First-principles data

PBEsol+DMFT predicts that WVRu6 [P-6m2] has an electronic specific heat coefficient Cel/T of 32.504 mJ/(mol K²).
DFT-r2SCAN predicts that Y2Cu15Al2 [R-3m] has a distance to the convex hull of 31 meV atom⁻¹, an E_coh per atom of 4.06 eV per atom, a N(EF) of 0.49 per eV per atom, a Sommerfeld constant without mass enhancement of 22.0 mJ/(mol K²) and a ρ_calc of 7.56 g/cm3.